First-principles data

crystal & symmetry & method & result \\
\hline
VMn3Rh4 & Pmmm & DFT (r2SCAN) & closest V–Rh contact distance 2.53 Å; closest Mn–Rh contact distance 2.60 Å \\
AtGaO$_{6}$Ra & #149 & DFT (r2SCAN) & closest At–O contact distance 2.00 Å; closest Ga–O contact distance 2.00 Å; closest Ra–O contact distance 2.78 Å \\
IMgPuSb & #166 & r²SCAN+rVV10 & closest Mg–Sb contact distance 2.81 Å; closest Pu–I contact distance 3.23 Å \\
Ca28Al11 & Imm2 & DFT (r2SCAN) & closest Ca–Al contact distance 3.12 Å \\
LiCuGa2Te4 & I-4 & r²SCAN+rVV10 & closest Cu–Te contact distance 2.58 Å; closest Ga–Te contact distance 2.63 Å; closest Li–Te contact distance 2.68 Å \\
EuMo6S8 & P-1 & DFT (r2SCAN) & closest Mo–S contact distance 2.39 Å; closest Eu–S contact distance 2.81 Å \\
CaH$_{12}$Sr$_{6}$ & #148 & DFT (r2SCAN) & closest Ca–H contact distance 2.33 Å; closest Sr–H contact distance 2.46 Å \\
Cs$_{3}$HfS$_{8}$Y$_{3}$ & #166 & r²SCAN+rVV10 & closest Hf–S contact distance 2.59 Å; closest Y–S contact distance 2.72 Å; closest Cs–S contact distance 3.45 Å \\
Al$_{5}$Mn$_{2}$Nb & #139 & DFT (r2SCAN) & closest Mn–Al contact distance 2.56 Å; closest Nb–Al contact distance 2.75 Å \\
AuCu$_{2}$Pd & #59 & DFT (r2SCAN) & closest Cu–Au contact distance 2.61 Å; closest Pd–Cu contact distance 2.61 Å \\
AuCu$_{2}$GaTe$_{4}$ & #121 & r²SCAN+rVV10 & closest Cu–Te contact distance 2.53 Å; closest Ga–Te contact distance 2.63 Å; closest Au–Te contact distance 2.68 Å \\
C$_{22}$H$_{14}$ & #4 & r²SCAN+rVV10 & closest C–H contact distance 1.08 Å; nearest-neighbour C–C distance 1.36 Å \\
Au$_{2}$NpSi$_{2}$ & #139 & DFT (r2SCAN) & nearest-neighbour Si–Si distance 2.31 Å; closest Au–Si contact distance 2.56 Å; closest Np–Si contact distance 3.24 Å \\
La6CoPtIn2 & P-1 & DFT (r2SCAN) & closest La–Co contact distance 2.56 Å; closest La–Pt contact distance 2.87 Å; closest La–In contact distance 3.33 Å \\
F$_{6}$NaRb$_{2}$Zn & #225 & DFT (r2SCAN) & closest Zn–F contact distance 1.94 Å; closest Na–F contact distance 2.26 Å; closest Rb–F contact distance 2.98 Å \\
Co7Ir3 & C2/m & DFT (r2SCAN) & closest Co–Ir contact distance 2.53 Å; nearest-neighbour Co–Co distance 2.54 Å \\